{"compound": "VFeCoBe", "space_group": "F-43m, cubic", "system": "57Fe Mössbauer spectroscopy", "method": "DFT-r2SCAN", "isomer shift against α-iron (Fe) [mm/s]": -0.13, "quadrupole splitting (Fe) [mm/s]": 0.00}
{"compound": "C15H16N2", "space_group": "P-1, triclinic", "method": "r2SCAN+rVV10", "mean Bader basin volume (C) [Å³]": 10.2, "mean Bader basin volume (H) [Å³]": 6.3, "mean Bader basin volume (N) [Å³]": 14.7}
{"compound": "CuAlSSe", "space_group": "I212121, orthorhombic", "system": "+2% biaxial strain in the (010) plane", "method": "DFT-PBEsol", "remark": "doubtful: it relaxed to a cell whose proportions differ from the given one's by over 8%", "calculated smallest direct gap [eV]": 1.228}
{"compound": "silver indium selenide", "space_group": "R3m, rhombohedral", "system": "CB electrons", "method": "r2SCAN with spin–orbit coupling", "remark": "The undoped crystal's own electrons and holes change the coefficient by 10 μV/K or more up to 10²⁰ per cm³ at 300 K, up to 10²⁰ at 600 K and up to 10²⁰ at 900 K, and the second set's often at heavier doping and lower temperature too. Those values hang on the overlap, and on giving electrons and holes the same relaxation time. r2SCAN can close a real gap. HSE06 gives these bands no gap", "Seebeck coefficient at 300 K (doping 1e+18 per cm³) [μV/K]": -32, "Seebeck coefficient at 300 K (doping 1e+19 per cm³) [μV/K]": -32, "Seebeck coefficient at 300 K (doping 1e+20 per cm³) [μV/K]": -38, "Seebeck coefficient at 300 K (doping 1e+21 per cm³) [μV/K]": -14}
{"compound": "Sr3Rh2Zn2", "space_group": "Pbcm, orthorhombic", "method": "DFT-r2SCAN", "states at the Fermi level [per eV per atom]": 0.44}
{"compound": "Ag3PSe4", "space_group": "P-43n, cubic", "method": "DFT-r2SCAN", "electrons per atom (filled shells, Ag 4d)": 9.9, "band centre from the valence band top (filled shells, Ag 4d) [eV]": -3.89, "electrons per atom (filled shells, P 3p)": 3.0, "electrons per atom (filled shells, Se 4p)": 4.6, "band centre from the valence band top (filled shells, Se 4p) [eV]": -3.55}
{"compound": "Li2CuAs", "space_group": "P63/mmc, hexagonal", "method": "DFT-r2SCAN", "interband ε2 (3 eV)": 11, "interband ε2 (5 eV)": 8.6}
{"compound": "orthorhombic CsPbBr3", "space_group": "Pnma", "system": "-0.8% uniaxial strain along [001]", "method": "DFT-r2SCAN", "lowest optical phonon at the zone centre (negative if imaginary) [cm⁻¹]": 19.44, "mean electronic relative permittivity": 3.645, "long-wavelength refractive index (mean over directions)": 1.909}
{"compound": "GaTi3N2", "space_group": "P63/mmc, hexagonal", "system": "(10-10) surface plane, terminated by 0.5 Ga (out of GaTi), with Ti (out of TiN), N (out of TiN), Ga0.5Ti (out of GaTi) and TiN beneath", "method": "DFT-r2SCAN", "tensile surface stress averaged over directions [N/m]": 1.9}
{"compound": "KZn2Br5", "space_group": "P21/m", "method": "r2SCAN+rVV10 shifted to the HSE06 gap", "refractive index at 589 nm (at 62° from a)": 1.82, "refractive index at 589 nm (along b)": 1.84, "refractive index at 589 nm (at 24° from c)": 1.88}
{"compound": "Ba2Pd", "space_group": "I41/amd", "method": "DFT-r2SCAN", "colour CIELAB (L*)": 72, "colour CIELAB (a*)": -5, "colour CIELAB (b*)": 19, "colour CIELAB (C*)": 20}
{"compound": "CrMo5Te6", "space_group": "Pm, monoclinic", "method": "r2SCAN+rVV10", "magnetic moment [μB per atom]": 0.00}
{"compound": "Ga(NH3)F3", "space_group": "Aem2, orthorhombic", "method": "r2SCAN+rVV10", "formation energy [eV per atom]": -1.75}
{"compound": "Ba2OsInO6", "space_group": "Fm-3m, cubic", "system": "substitutional La impurity at the Ba site, 1 in 8", "method": "DFT-HSE06", "remark": "not the ground state; doubtful", "calculated widest gap near the Fermi level [eV]": 1.168}
{"compound": "Y4CoCr3O12", "space_group": "P-1, triclinic", "system": "at 600 K", "method": "r2SCAN+U", "lattice thermal conductivity [W/(m K)]": 4.8, "isotopically pure lattice thermal conductivity [W/(m K)]": 4.8, "lattice thermal conductivity in 100 nm grains [W/(m K)]": 3.6, "lattice thermal diffusivity [mm²/s]": 1.3, "isochoric heat capacity [MJ/(m³ K)]": 3.55, "heat capacity weighted anharmonic linewidth percent of frequency": 2.9}
{"compound": "Ag3InAl2Se6", "space_group": "I-4, tetragonal", "system": "Se-site vacancy, site 8g at 0.23 0.26 0.12", "method": "r2SCAN+rVV10 with HSE06 band edges", "zero phonon line (hole capture at charge -1) [eV]": 1.66, "relaxation energy (hole capture at charge -1) [eV]": 0.25, "mean phonon energy (hole capture at charge -1) [meV]": 22, "classical barrier to nonradiative capture (hole capture at charge -1) [eV]": 1.94, "emission peak if radiative (hole capture at charge -1) [eV]": 1.40, "emission width at 300 K (hole capture at charge -1) [eV]": 0.28}